* monoclinic C4H14Al2N2O10P2 [P2_1/c, No. 14]: r2SCAN+rVV10 shortest H–O bond length 0.96 Å, shortest N–H bond length 1.05 Å, shortest H–C bond length 1.09 Å, shortest P–O bond length 1.52 Å, shortest Al–O bond length 1.79 Å
* tetragonal Au3MnZn4 [I4/mmm, No. 139]: r2SCAN mean atoms-in-molecules (AIM) basin volume for Mn 12.4 Å3, mean atoms-in-molecules (AIM) basin volume for Au 20.6 Å3, mean atoms-in-molecules (AIM) basin volume for Zn 12.2 Å3